## VIn3O6 in No. 146, magnetic moments reversed on every other (10-11) plane
mBEEF results
remark: doubtful: it includes the strain energy of another functional's geometry
ΔE with respect to the FM-initialized state: 190.1 meV per V atom